Computed values

| formula | space group | case | theory | remark | result |
|---|---|---|---|---|---|
| Al5IrPt4 | P4/m | - | TM | - | ΔEf -0.88 eV atom⁻¹ |
| chalcopyrite cadmium germanium diphosphide | I-42d | - | DFT (r2SCAN) | - | bulk modulus B 74 GPa |
| FSe2Tl2V | P2_1/m | - | DFT (r2SCAN) | - | electron effective mass m* 3.40 m_e |
| ordered RhSb0.25As0.75 | Pm | - | hybrid DFT (HSE06) | - | theoretical band gap with SOC 0.00 eV |
| BrHSSr(11-20) surface | P6_3mc | 9.3 Å film | HSE12s | - | theoretical minimum direct energy gap 4.756 eV |
| N3O2Ti8 | R-3m | double counting: following, bands: r2scan, kelvin: 600, wavelength: 5000 | r2SCAN+DMFT at 600 K with no U on the anions, paramagnetic, from the conductivity under 0.5 eV | - | DMFT plasma frequency from the optical conductivity below 0.5 eV 4.08 eV |
| Bi11Fe12K4LiO38 | F-43m | - | r2SCAN+rVV10 | - | volume per atom 14.4 Å^3/atom |
| Cl6Cs2CuV | P-3m1 | - | r2SCAN+U+rVV10 | - | 300 K effective density of valence-band states NV 1.3e+21 per cm³; separation of the two highest valence bands in the VBM spin channel 0.00 eV; absolute VBM↑–VBM↓ separation 0.11 eV |
| AgZn3InS5 | P1 | electrons | r2SCAN+SOC | - | thermoelectric power (TEP) at 300 K with doping of 1e+18 per cubic centimetre -282 μV/K; thermoelectric power (TEP) at 300 K with doping of 1e+19 per cubic centimetre -113 μV/K; thermoelectric power (TEP) at 300 K with doping of 1e+20 per cubic centimetre -30 μV/K |
| amorphous InO (atomic ratio In:O = 40:60) | - | Se dopant on an O site, mean over sites, Fermi level at the valence band's top, against trigonal Se and O2 molecules | DFT (r2SCAN) | the same calculation in HSE06 failed its lab check; a learned potential made the glass | E_form for charge state +2 1.46 eV; E_form for charge state +1 2.89 eV; E_form for charge state 0 3.53 eV |
| Ca0.875Sr0.125SiO3 | P-1 | random-alloy phase | hybrid DFT (HSE06) | - | theoretical band gap with SOC 6.52 eV; theoretical band gap bowing parameter 0.24 eV |
| La2MgNi3Sb4 | P-4m2 | - | DFT (r2SCAN) | - | interband contribution to ε2 at 3 eV 12; interband contribution to ε2 at 5 eV 11 |